{"formula": "C7H7Cl5Ru", "sg": "P-1", "xc": "r2SCAN+rVV10", "electron effective mass me* (9° off the b-axis) [m_e]": 7.3, "electron effective mass m* along a direction tilted 13° from the reciprocal axis a* [m_e]": 16}
{"formula": "BaYCuTe2S", "sg": "Cmcm", "xc": "r2SCAN + SOC", "remark": "The undoped crystal's own electrons and holes change the coefficient by 10 μV/K or more up to 10¹⁹ per cm³ at 900 K, and the second set's often at heavier doping and lower temperature too. Those values hang on the gap, and on giving electrons and holes the same relaxation time. r2SCAN usually makes a gap too narrow. HSE06 gives these bands a gap of 1.06 eV", "intrinsic S at 600 K [μV K⁻¹]": -115, "intrinsic S at 900 K [μV K⁻¹]": -109}
{"formula": "PtSeTe/WSeS bilayer", "xc": "HSE06 with r2SCAN's spin-orbit shift", "calculated Eg(bottom layer) [eV]": 1.90, "calculated Eg(top layer) [eV]": 1.13}
{"formula": "NaAlSi2O6 jadeite", "xc": "r2SCAN meta-GGA", "vibrational free energy F_vib at T = 50 K [meV atom⁻¹]": 94, "vibrational free energy F_vib at T = 100 K [meV atom⁻¹]": 93, "vibrational free energy F_vib at T = 200 K [meV atom⁻¹]": 88, "vibrational free energy F_vib at T = 298 K [meV atom⁻¹]": 78, "vibrational free energy F_vib at T = 600 K [meV atom⁻¹]": 14, "vibrational free energy F_vib at T = 1000 K [meV atom⁻¹]": -122}
{"formula": "Hf3TiN", "sg": "Pm-3m", "xc": "HSE06 hybrid DFT", "density of states within about 0.2 eV of the Fermi energy [states/eV per atom]": 0.765}
{"formula": "KNa2P3O9", "sg": "P-1, no. 2", "xc": "r2SCAN meta-GGA", "P–O nearest-neighbor distance [angstrom]": 1.48, "Na–O nearest-neighbor distance [angstrom]": 2.34, "K–O nearest-neighbor distance [angstrom]": 2.67}
{"formula": "La2RuAg", "sg": "P2/m, no. 10", "xc": "r2SCAN meta-GGA", "La-5d N(EF) per eV per La atom": 0.62, "La-4f N(EF) per eV per La atom": 0.077, "Ru-4d N(EF) per eV per Ru atom": 0.41, "Ag-4d N(EF) per eV per Ag atom": 0.033}
{"formula": "GaMoO2", "sg": "P21/m", "case": "no spin", "xc": "r2SCAN meta-GGA", "mean atomic volume [Å3/atom]": 12.2}